First-principles data

| Crystal | Space group | Case | Functional | Remark | Result |
|---|---|---|---|---|---|
| Ti$_4$Fe$_5$Ga | P4/mmm | (110) surface plane, 4.1 Å slab | r²SCAN | doubtful | average nearest-neighbour interatomic distance 2.482 Å; vertical distance between the film's topmost and bottommost nuclei 3.132 Å; shortest interatomic distance 2.472 Å |
| ScZnIn | Imm2 | - | r²SCAN | - | ħω_p 3.52 eV; rms Fermi velocity ⟨v_F²⟩^(1/2) 4.45 ×10⁵ m/s; resistivity–mean free path product (ρλ) 19.0 ×10⁻¹⁶ Ω m²; minimum plasma frequency 3.14 eV; largest principal value of ω$_p$ 3.74 eV; ρ × λ (best axis) 17.6 ×10⁻¹⁶ Ω m² |
| Sr3In2O6 | I4/mmm | - | r2SCAN with spin–orbit coupling | - | undoped conductivity σ along lattice vector a divided by scattering time τ at 900 K 0.0011 ×10¹⁸ per Ω m s; undoped electrical conductivity over relaxation time along the c axis at 900 K 0.00024 ×10¹⁸ per Ω m s |
| CaIrF$_6$ | R$\bar{3}$ | - | r²SCAN | - | mean combined spin moment of each Ir atom and the polarization it induces 1 μ_B |
| Na$_3$Ca$_2$BiO$_6$ | Fddd | - | r²SCAN | - | bulk modulus 82 GPa |
| MgYRh2Sn2 | C2/m | - | HSE06 | - | computed band gap 0.00 eV |
| Zr$_5$Ge$_3$N | P6$_3$/mcm | (0001) surface plane, terminated by N (out of Zr$_2$N), with Zr$_3$Ge$_3$ beneath | r²SCAN | - | workfunction 4.30 eV |
| LaAg$_2$Pt$_3$ | Cmmm | lattice parameters set to LaRh$_2$Pt$_3$ values | BEEF-vdW | - | N(E) within ~0.2 eV of E$_F$ 0.424 states/eV per atom |
| Ba$_3$AlO | Pm$\bar{3}$m | - | PBEsol | - | formation energy per atom -1.13 eV per atom |
| BaFeF4 | Cmc21 | (100) surface, ending in half a plane of BaFeF4 over BaFeF4 | r2SCAN+U | - | Fe surface-atom displacement along the outward normal, referenced to the slab center -0.16 Å; Ba surface-atom displacement along the outward normal, referenced to the slab center -0.11 Å |
| Sn$_3$S$_2$Se$_2$Te$_2$ | P3m1 | - | LDA | - | computed band gap 0.00 eV |
| β-Si$_3$N$_4$ | - | interstitial S diffusion, q=-2 | r²SCAN | this method missed its lab check | activation energy for migration along [0 0 1] 0.10 eV |
| GaAs/Zn$_{0.8125}$Mg$_{0.1875}$S$_{0.4375}$Se$_{0.5625}$ heterojunction on GaAs(110) | - | - | HSE06 with spin–orbit coupling | this method failed a lab check: barrier for electrons | barrier height for electrons going from GaAs to Zn$_{0.8125}$Mg$_{0.1875}$S$_{0.4375}$Se$_{0.5625}$ 0.066 eV |
| ScV$_2$B$_6$ | P6/mmm | - | PBEsol | - | N(E) within ~0.4 eV of E$_F$ 0.311 states/eV per atom |
| CdGa$_4$As$_4$S | R3m | Va$_\text{Cd}$ defect, under the most favorable growth conditions for the defect | r2SCAN with HSE06 band edges | further charges may be stable | defect formation energy at the valence band maximum (q = -1) 1.82 eV; defect formation energy at the valence band maximum (q = -2) 2.31 eV |
| Li$_5$La$_5$Si$_4$N$_{12}$ | P$\bar{4}$b2 | (110) surface plane, terminated by half a plane of La$_4$N$_4$, with N beneath, from the bulk band edges | HSE06 | - | VBM depth below vacuum 3.90 eV |